## Li2BrClF8 in No. 81
PET-MAD-S 1.6 (machine-learned potential) results
remark: doubtful: it relaxed to a cell whose proportions differ from the given one's by over 8%
conventional cell volume: 173.8 Å³
number of atoms in the cell: 12

## CaHgO2 in No. 12
DFT-LDA results
conventional cell volume (Z = 2): 132.0 Å³
volume per atom: 16.50 Å³